Calculated properties

With r2SCAN, we obtain for MgZn4O5 in P3m1 (at 300 K) an intragranular κ<sub>lat</sub> along the a axis (grain size 100 nm) of 20 W/mK, a lattice thermal conductivity along the b axis within a single 100 nm grain of 20 W/mK and an intragrain lattice thermal conductivity along c for a grain size of 100 nm of 7.8 W/mK.
Calculations on hexagonal K<sub>4</sub>Na<sub>2</sub>SbAs in P-6m2 (at 300 K) with r2SCAN+rVV10 yield an intragranular κ<sub>lat</sub> along the a axis (grain size 100 nm) of 0.87 W/mK, a lattice thermal conductivity along the b axis within a single 100 nm grain of 0.87 W/mK and an intragrain lattice thermal conductivity along c for a grain size of 100 nm of 0.75 W/mK.
Calculations on PrInO<sub>3</sub> perovskite (at 300 K) with r2SCAN yield an intragranular κ<sub>lat</sub> along the a axis (grain size 100 nm) of 2.7 W/mK, a lattice thermal conductivity along the b axis within a single 100 nm grain of 2.6 W/mK and an intragrain lattice thermal conductivity along c for a grain size of 100 nm of 2.8 W/mK.
With r2SCAN+rVV10, we obtain for tetragonal AgGa<sub>2</sub>AsSe<sub>2</sub> in I-4m2 (at 300 K) an intragranular κ<sub>lat</sub> along the a axis (grain size 100 nm) of 1.9 W/mK, a lattice thermal conductivity along the b axis within a single 100 nm grain of 1.9 W/mK and an intragrain lattice thermal conductivity along c for a grain size of 100 nm of 0.52 W/mK.
With r2SCAN+U, we obtain for MgMn2O4 in I41/a (at 600 K) an intragranular κ<sub>lat</sub> along the a axis (grain size 100 nm) of 5.1 W/mK, a lattice thermal conductivity along the b axis within a single 100 nm grain of 5.1 W/mK and an intragrain lattice thermal conductivity along c for a grain size of 100 nm of 6.0 W/mK.
With r2SCAN+U, we obtain for YMn2O5 in Pbam (at 300 K) an intragranular κ<sub>lat</sub> along the a axis (grain size 100 nm) of 4.4 W/mK, a lattice thermal conductivity along the b axis within a single 100 nm grain of 6.5 W/mK and an intragrain lattice thermal conductivity along c for a grain size of 100 nm of 8.1 W/mK.
Calculations on orthorhombic CaMg<sub>2</sub>CrN<sub>4</sub> in Pmn2<sub>1</sub> (at 600 K) with r2SCAN yield an intragranular κ<sub>lat</sub> along the a axis (grain size 100 nm) of 4.4 W/mK, a lattice thermal conductivity along the b axis within a single 100 nm grain of 2.8 W/mK and an intragrain lattice thermal conductivity along c for a grain size of 100 nm of 3.9 W/mK.
Calculations on YSb3O9 in P21/m (at 600 K) with r2SCAN yield an intragranular κ<sub>lat</sub> along the a axis (grain size 100 nm) of 4.1 W/mK, a lattice thermal conductivity along the b axis within a single 100 nm grain of 5.7 W/mK and an intragrain lattice thermal conductivity along c for a grain size of 100 nm of 3.8 W/mK.
With r2SCAN+U, we obtain for GaMoF6 in R-3 (at 300 K) an intragranular κ<sub>lat</sub> along the a axis (grain size 100 nm) of 6.4 W/mK, a lattice thermal conductivity along the b axis within a single 100 nm grain of 6.4 W/mK and an intragrain lattice thermal conductivity along c for a grain size of 100 nm of 8.9 W/mK.
With r2SCAN+U, we obtain for CoMnSeO6 in C2/c (at 600 K) an intragranular κ<sub>lat</sub> along the a axis (grain size 100 nm) of 7.5 W/mK, a lattice thermal conductivity along the b axis within a single 100 nm grain of 8.1 W/mK and an intragrain lattice thermal conductivity along c for a grain size of 100 nm of 4.0 W/mK.
Calculations on rhombohedral MnAl<sub>2</sub>TiO<sub>6</sub> in R3 (at 300 K) with r2SCAN+U yield an intragranular κ<sub>lat</sub> along the a axis (grain size 100 nm) of 6.0 W/mK, a lattice thermal conductivity along the b axis within a single 100 nm grain of 6.0 W/mK and an intragrain lattice thermal conductivity along c for a grain size of 100 nm of 5.8 W/mK.
With r2SCAN, we obtain for Cu4SnP10 in R3m (at 300 K) an intragranular κ<sub>lat</sub> along the a axis (grain size 100 nm) of 1.8 W/mK, a lattice thermal conductivity along the b axis within a single 100 nm grain of 1.8 W/mK and an intragrain lattice thermal conductivity along c for a grain size of 100 nm of 2.2 W/mK.
With r2SCAN+U, we obtain for orthorhombic Fe<sub>4</sub>O<sub>3</sub>F<sub>5</sub> in Cmcm (at 300 K) an intragranular κ<sub>lat</sub> along the a axis (grain size 100 nm) of 4.6 W/mK, a lattice thermal conductivity along the b axis within a single 100 nm grain of 6.2 W/mK and an intragrain lattice thermal conductivity along c for a grain size of 100 nm of 5.4 W/mK.
With r2SCAN+U, we obtain for orthorhombic MnVF<sub>4</sub> in Cmmm (at 300 K) an intragranular κ<sub>lat</sub> along the a axis (grain size 100 nm) of 5.5 W/mK, a lattice thermal conductivity along the b axis within a single 100 nm grain of 6.0 W/mK and an intragrain lattice thermal conductivity along c for a grain size of 100 nm of 11 W/mK.
Calculations on orthorhombic La<sub>4</sub>SiO<sub>8</sub> in Pnma (at 300 K) with r2SCAN yield an intragranular κ<sub>lat</sub> along the a axis (grain size 100 nm) of 1.3 W/mK, a lattice thermal conductivity along the b axis within a single 100 nm grain of 1.9 W/mK and an intragrain lattice thermal conductivity along c for a grain size of 100 nm of 2.3 W/mK.
With r2SCAN, we obtain for LaSF in P63/mmc (at 300 K) an intragranular κ<sub>lat</sub> along the a axis (grain size 100 nm) of 3.6 W/mK, a lattice thermal conductivity along the b axis within a single 100 nm grain of 3.6 W/mK and an intragrain lattice thermal conductivity along c for a grain size of 100 nm of 2.7 W/mK.
Calculations on YZnSbO in P4/nmm (at 600 K) with r2SCAN yield an intragranular κ<sub>lat</sub> along the a axis (grain size 100 nm) of 1.6 W/mK, a lattice thermal conductivity along the b axis within a single 100 nm grain of 1.6 W/mK and an intragrain lattice thermal conductivity along c for a grain size of 100 nm of 0.59 W/mK.
With r2SCAN+U, we obtain for monoclinic BaW<sub>2</sub>O<sub>6</sub> in C2/m (at 300 K) an intragranular κ<sub>lat</sub> along the a axis (grain size 100 nm) of 3.3 W/mK, a lattice thermal conductivity along the b axis within a single 100 nm grain of 3.7 W/mK and an intragrain lattice thermal conductivity along c for a grain size of 100 nm of 1.7 W/mK.
Calculations on hexagonal Sr<sub>3</sub>GaN<sub>3</sub> in P6<sub>3</sub>/m (at 600 K) with r2SCAN yield an intragranular κ<sub>lat</sub> along the a axis (grain size 100 nm) of 1.7 W/mK, a lattice thermal conductivity along the b axis within a single 100 nm grain of 1.7 W/mK and an intragrain lattice thermal conductivity along c for a grain size of 100 nm of 2.4 W/mK.
Calculations on monoclinic BaAgScS<sub>3</sub> in P2<sub>1</sub>/m (at 300 K) with r2SCAN yield an intragranular κ<sub>lat</sub> along the a axis (grain size 100 nm) of 0.67 W/mK, a lattice thermal conductivity along the b axis within a single 100 nm grain of 1.4 W/mK and an intragrain lattice thermal conductivity along c for a grain size of 100 nm of 0.75 W/mK.
Calculations on orthorhombic Sr<sub>2</sub>PbO<sub>4</sub> in Pbam (at 300 K) with r2SCAN yield an intragranular κ<sub>lat</sub> along the a axis (grain size 100 nm) of 3.6 W/mK, a lattice thermal conductivity along the b axis within a single 100 nm grain of 3.5 W/mK and an intragrain lattice thermal conductivity along c for a grain size of 100 nm of 5.6 W/mK.
Calculations on Sr2YOsO6 in P21/c (at 300 K) with r2SCAN yield an intragranular κ<sub>lat</sub> along the a axis (grain size 100 nm) of 2.5 W/mK, a lattice thermal conductivity along the b axis within a single 100 nm grain of 2.4 W/mK and an intragrain lattice thermal conductivity along c for a grain size of 100 nm of 2.6 W/mK.
With r2SCAN, we obtain for tetragonal SnMoO<sub>4</sub> in I4<sub>1</sub>md (at 300 K) an intragranular κ<sub>lat</sub> along the a axis (grain size 100 nm) of 13 W/mK, a lattice thermal conductivity along the b axis within a single 100 nm grain of 13 W/mK and an intragrain lattice thermal conductivity along c for a grain size of 100 nm of 16 W/mK.
Calculations on tetragonal HoBi<sub>2</sub>O<sub>4</sub>Cl in P4/mmm (at 600 K) with r2SCAN yield an intragranular κ<sub>lat</sub> along the a axis (grain size 100 nm) of 3.9 W/mK, a lattice thermal conductivity along the b axis within a single 100 nm grain of 3.9 W/mK and an intragrain lattice thermal conductivity along c for a grain size of 100 nm of 0.59 W/mK.